Within strained cells' levels (r2SCAN, without spin-orbit coupling), GaSbTe (Pnma) (temperature: 600, bands: hse06, carriers: electrons, doping: 19) is found to have a deformation potential constant E_1 for electrons of 1.9 eV.

Within strained cells' levels (r2SCAN, without spin-orbit coupling), CdSbP (P41212) (temperature: 600, bands: hse06, carriers: electrons, doping: 19) is found to have a deformation potential constant E_1 for electrons of 1.1 eV.

RhIrS3 (Pca21) (temperature: 600, bands: hse06, carriers: electrons, doping: 19) was studied in strained cells' levels (r2SCAN, without spin-orbit coupling), where its deformation potential constant E_1 for electrons equals 3.5 eV.